First-principles data

ScFeGe (scandium iron germanide) in I4/mmm by DFT-HSE06 (remark: other calculations of this phase find no net moment) -> net moment 1.40 μB per formula unit
MnN (manganese mononitride) in I4/mmm by DFT (LDA) -> net magnetic moment 0.00 μB per formula unit